[r2SCAN+D3(BJ)] Br22C10 in No. 2, -1.6% biaxial strain in the (100) plane: theoretical band gap = 0.00 eV
[DFT (PBEsol)] BaSrIn2Sb2 in P-3m1: theoretical band gap = 0.00 eV
[PBE0] AsCa4Cs4PSb2 in No. 39: theoretical band gap = 2.88 eV
[DFT (r2SCAN)] Ge2PbSi in No. 38, +1.6% uniaxial strain along [100], other dimensions held: theoretical band gap = 0.00 eV
[hybrid DFT (HSE06)] GdKO3Pd in No. 12: theoretical band gap = 2.43 eV
[HISS] Cu2Pt3 in No. 166, at 8 GPa: theoretical band gap = 0.00 eV
[hybrid DFT (HSE06)] Sn2Mo2Se3Te5 in Cm, at 8 GPa: theoretical band gap = 0.00 eV
[hybrid DFT (HSE06)] NaCuPd2F8 in P-1: theoretical band gap = 1.00 eV
[AM05] Co2CuY2 in No. 71: theoretical band gap = 0.00 eV
[DFT (r2SCAN)] In2Pt9Y in No. 123: theoretical band gap = 0.00 eV
[evGW0@PBEsol] B2Ge2H12N2 in No. 14: theoretical band gap = 6.42 eV
[DFT (r2SCAN)] CdO in No. 194: theoretical band gap = 0.00 eV [experiment: CdO (Fm-3m): optical gap = 2.1 eV (mostly optical values, may exceed electronic gap)]
[HISS] Br2HK in No. 166: theoretical band gap = 6.06 eV
[hybrid DFT (HSE06)] Ba4S5Te in No. 12: theoretical band gap = 0.00 eV
[hybrid DFT (HSE06)] Hg2Pb2Te7Zn3 in No. 160, on the lattice of Cd2Hg2Zn3Te7: theoretical band gap = 0.93 eV
[mBEEF] B4ScY in No. 71: theoretical band gap = 0.00 eV
[hybrid DFT (HSE06)] YCI in C2/m: theoretical band gap = 0.00 eV [experiment: band gap = 0 eV (a metal, no gap)]
[r2SCAN+rVV10] Cu3K3S8Ta2 in No. 15: theoretical band gap = 2.39 eV
[hybrid DFT (HSE06)] As2BiCs3O8 in No. 164: theoretical band gap = 4.06 eV
[BLYP] Ga3AlSb3N in Pmm2: theoretical band gap = 0.00 eV
[DFT (r2SCAN)] Pt3RhSb4 in No. 164: theoretical band gap = 0.00 eV
[hybrid DFT (HSE06)] Cu2NiO2 in No. 15: theoretical band gap = 1.91 eV
[DFT (r2SCAN)] Ca6SnGeO2 in P4/mmm, 1 + 1 superlattice: theoretical band gap = 0.18 eV
[DFT (r2SCAN)] HfFeRuAl in F-43m: theoretical band gap = 0.00 eV